r2SCAN+U gives Ca4MgNi3Si8O24 [C2] a log moment slope with log volume of -0.01 and a hydrostatic bulk modulus of 119 GPa.